At the HSE06 + spin-orbit coupling level, electrons in inverse spinel Zn2SnO4 [Imma] shows a peak relaxation-time-normalized power factor at 300 K of 2.1 ×10¹⁰ W/(m K² s), a peak relaxation-time-normalized power factor at 600 K of 5.9 ×10¹⁰ W/(m K² s) and a peak relaxation-time-normalized power factor at 900 K of 11 ×10¹⁰ W/(m K² s). At the HSE06 + spin-orbit coupling level, p-type carriers in SD-Li<sub>2</sub>PO<sub>2</sub>N (remark: The holes are so heavy that they may hop rather than move in bands, which the calculation assumes) shows a peak relaxation-time-normalized power factor at 300 K of 14 ×10¹⁰ W/(m K² s), a peak relaxation-time-normalized power factor at 600 K of 18 ×10¹⁰ W/(m K² s) and a peak relaxation-time-normalized power factor at 900 K of 19 ×10¹⁰ W/(m K² s). At the r2SCAN + spin-orbit coupling level, holes in Al4SiO8 [C2/m] (remark: The holes are so heavy that they may hop rather than move in bands, which the calculation assumes) shows a peak relaxation-time-normalized power factor at 300 K of 7.7 ×10¹⁰ W/(m K² s), a peak relaxation-time-normalized power factor at 600 K of 13 ×10¹⁰ W/(m K² s) and a peak relaxation-time-normalized power factor at 900 K of 16 ×10¹⁰ W/(m K² s). At the r2SCAN + spin-orbit coupling level, p-type carriers in Sr<sub>4</sub>Hf<sub>3</sub>ZrO<sub>12</sub> [P-1] shows a peak relaxation-time-normalized power factor at 300 K of 29 ×10¹⁰ W/(m K² s), a peak relaxation-time-normalized power factor at 600 K of 43 ×10¹⁰ W/(m K² s) and a peak relaxation-time-normalized power factor at 900 K of 48 ×10¹⁰ W/(m K² s). At the r2SCAN + spin-orbit coupling level, p-type carriers in Ag<sub>3</sub>(SO<sub>4</sub>)F [P-43m] (remark: The undoped crystal's own electrons and holes change the coefficient by 10 μV/K or more up to 10¹⁸ per cm³ at 900 K, and the second set's often at heavier doping and lower temperature too. Those values hang on the gap, and on giving electrons and holes the same relaxation time. r2SCAN usually makes a gap too narrow. HSE06 gives these bands a gap of 2.55 eV) shows a peak relaxation-time-normalized power factor at 300 K of 15 ×10¹⁰ W/(m K² s), a peak relaxation-time-normalized power factor at 600 K of 44 ×10¹⁰ W/(m K² s) and a peak relaxation-time-normalized power factor at 900 K of 58 ×10¹⁰ W/(m K² s). At the r2SCAN + spin-orbit coupling level, p-type carriers in scheelite-type SrZnF<sub>4</sub> (remark: The holes are so heavy that they may hop rather than move in bands, which the calculation assumes) shows a peak relaxation-time-normalized power factor at 300 K of 8.8 ×10¹⁰ W/(m K² s), a peak relaxation-time-normalized power factor at 600 K of 8.1 ×10¹⁰ W/(m K² s) and a peak relaxation-time-normalized power factor at 900 K of 7.5 ×10¹⁰ W/(m K² s). At the HSE06 + spin-orbit coupling level, electrons in the conduction band of CdSnAsP [I2<sub>1</sub>2<sub>1</sub>2<sub>1</sub>] shows a peak τ-scaled power factor σS²/τ at 900 K under the constraint abs(S) ≥ 100 μV K⁻¹ of 4.6 ×10¹⁰ W/(m K² s). According to HSE06 + spin-orbit coupling, holes in In2AsP [P-4m2] has a peak relaxation-time-normalized power factor at 300 K of 8.8 ×10¹⁰ W/(m K² s), a peak relaxation-time-normalized power factor at 600 K of 31 ×10¹⁰ W/(m K² s) and a peak relaxation-time-normalized power factor at 900 K of 61 ×10¹⁰ W/(m K² s). According to r2SCAN + spin-orbit coupling, p-type carriers in Li<sub>2</sub>CeP<sub>2</sub> [P-3m1] (remark: The undoped crystal's own electrons and holes change the coefficient by 10 μV/K or more up to 10¹⁸ per cm³ at 600 K and up to 10¹⁹ at 900 K, and the second set's often at heavier doping and lower temperature too. Those values hang on the gap, and on giving electrons and holes the same relaxation time. r2SCAN usually makes a gap too narrow. HSE06 gives these bands a gap of 1.36 eV) has a peak relaxation-time-normalized power factor at 300 K of 39 ×10¹⁰ W/(m K² s), a peak relaxation-time-normalized power factor at 600 K of 86 ×10¹⁰ W/(m K² s) and a peak relaxation-time-normalized power factor at 900 K of 110 ×10¹⁰ W/(m K² s). At the r2SCAN + spin-orbit coupling level, p-type carriers in BaTeO<sub>3</sub> [P2<sub>1</sub>/m] shows a peak relaxation-time-normalized power factor at 300 K of 23 ×10¹⁰ W/(m K² s), a peak relaxation-time-normalized power factor at 600 K of 36 ×10¹⁰ W/(m K² s) and a peak relaxation-time-normalized power factor at 900 K of 43 ×10¹⁰ W/(m K² s). At the r2SCAN + spin-orbit coupling level, p-type carriers in MgCdSeS [R3m] shows a peak relaxation-time-normalized power factor at 300 K of 5.6 ×10¹⁰ W/(m K² s), a peak relaxation-time-normalized power factor at 600 K of 18 ×10¹⁰ W/(m K² s) and a peak relaxation-time-normalized power factor at 900 K of 33 ×10¹⁰ W/(m K² s). At the HSE06 + spin-orbit coupling level, p-type carriers in LiCa<sub>3</sub>SbO<sub>6</sub> [R-3c] shows a peak relaxation-time-normalized power factor at 300 K of 23 ×10¹⁰ W/(m K² s), a peak relaxation-time-normalized power factor at 600 K of 33 ×10¹⁰ W/(m K² s) and a peak relaxation-time-normalized power factor at 900 K of 34 ×10¹⁰ W/(m K² s).